When monoclinic NiAu2Ga2 (#11) is calculated with r²SCAN, the lightness (L*) is 83, the CIELAB red-green coordinate a* is 0.00, the CIELAB b* is 1 and the CIELAB chroma is 1.
When orthorhombic BaNiSi2 (#59) is calculated with r²SCAN, the lightness (L*) is 71, the CIELAB red-green coordinate a* is 2, the CIELAB b* is 0.00 and the CIELAB chroma is 2.